DFT results

crystal; space group; functional; result
beta-digallium triselenide; -; rev-vdW-DF2; "unit cell volume 501.8 Å³; number of formula units Z 4; volume per atom 25.09 Å³"
HfCoH6; C2/m, No. 12; DFT (r2SCAN); "unit cell volume (Z = 4) 213.8 Å³; volume per atom 6.680 Å³"